DFT results

Cl on O's site in Ag5(PO4)Se in P4/nmm was studied in r2SCAN with HSE06 band edges (remark: further charges may be stable), where its charge-state transition level (0/+1) referenced to the VBM equals 1.33 eV and its charge-state transition level (0/+1) under the CBM equals 0.02 eV.